First-principles data

Within a dielectric-dependent hybrid with spin–orbit coupling, the LaAlO$_{3}$/BiAlO$_{3}$ heterojunction, coherently strained to (001)-oriented LSAT (remark: this method failed a lab check: barrier for electrons) is found to have a conduction-band offset (BiAlO$_{3}$ minus LaAlO$_{3}$) of -2.045 eV. Within HSE06 with spin–orbit coupling, the In$_{0.375}$Ga$_{0.625}$As$_{0.3125}$P$_{0.6875}$/Al$_{0.75}$In$_{0.25}$P heterojunction, coherently strained to (001)-oriented GaAs is found to have a conduction-band offset (Al0.75In0.25P minus In0.375Ga0.625As0.3125P0.6875) of -0.107 eV, a valence-band offset (In0.375Ga0.625As0.3125P0.6875 minus Al0.75In0.25P) of 0.545 eV, a computed band gap E$_{g}$ of In$_{0.375}$Ga$_{0.625}$As$_{0.3125}$P$_{0.6875}$ of 1.61 eV and a computed band gap E$_{g}$ of Al0.75In0.25P of 2.05 eV. the InP$_{0.5}$As$_{0.5}$/Al$_{0.25}$In$_{0.75}$As heterojunction, coherently strained to (001)-oriented InAs$_{0.6875}$P$_{0.3125}$ was studied in HSE06 with spin–orbit coupling, where its conduction-band offset (Al0.25In0.75As minus InP0.5As0.5) equals 0.0952 eV, its valence-band offset (InP0.5As0.5 minus Al0.25In0.75As) equals -0.0718 eV, its computed band gap E$_{g}$ of InP0.5As0.5 equals 0.761 eV and its computed band gap E$_{g}$ of Al0.25In0.75As equals 0.784 eV. β-Al0.75In0.25GaO3/β-Al1.25Ga0.75O3 on β-Al0.75In0.25GaO3(010) was studied in a dielectric-dependent hybrid with spin–orbit coupling, where its conduction-band offset (β-Al$_{1.25}$Ga$_{0.75}$O$_{3}$ minus β-Al$_{0.75}$In$_{0.25}$GaO$_{3}$) equals 0.753 eV, its computed band gap E$_{g}$ of β-Al$_{0.75}$In$_{0.25}$GaO$_{3}$ equals 5.55 eV and its computed band gap E$_{g}$ of β-Al$_{1.25}$Ga$_{0.75}$O$_{3}$ equals 6.40 eV. the Ge$_{0.375}$Si$_{0.625}$/Ge heterojunction, coherently strained to (001)-oriented Ge was studied in HSE06 with spin–orbit coupling, where its conduction-band offset (Ge minus Ge0.375Si0.625) equals 0.459 eV, its valence-band offset (Ge0.375Si0.625 minus Ge) equals -0.346 eV, its computed band gap E$_{g}$ of Ge0.375Si0.625 equals 0.602 eV and its computed band gap E$_{g}$ of Ge equals 0.716 eV. Within a dielectric-dependent hybrid with spin–orbit coupling, Sr0.5Ca0.5SnO3/SrZr0.75Sn0.25O3 on SrZr0.75Sn0.25O3(001) (remark: this method failed a lab check: barrier for electrons) is found to have a conduction-band offset (SrZr$_{0.75}$Sn$_{0.25}$O$_{3}$ minus Sr$_{0.5}$Ca$_{0.5}$SnO$_{3}$) of 2.115 eV. the Al$_{0.5625}$In$_{0.4375}$As/Al$_{0.4375}$Ga$_{0.5625}$As$_{0.8125}$Sb$_{0.1875}$ heterojunction, coherently strained to (110)-oriented InP was studied in HSE06 with spin–orbit coupling, where its conduction-band offset (Al0.4375Ga0.5625As0.8125Sb0.1875 minus Al0.5625In0.4375As) equals -0.005 eV, its valence-band offset (Al0.5625In0.4375As minus Al0.4375Ga0.5625As0.8125Sb0.1875) equals -0.360 eV, its computed band gap E$_{g}$ of Al0.5625In0.4375As equals 1.497 eV and its computed band gap E$_{g}$ of Al$_{0.4375}$Ga$_{0.5625}$As$_{0.8125}$Sb$_{0.1875}$ equals 1.132 eV. the CaHfO$_{3}$/BaTiO$_{3}$ heterojunction, coherently strained to (001)-oriented PrScO$_{3}$ was studied in a dielectric-dependent hybrid with spin–orbit coupling (remark: this method failed a lab check: barrier for electrons), where its conduction-band offset (BaTiO$_{3}$ minus CaHfO$_{3}$) equals -2.770 eV.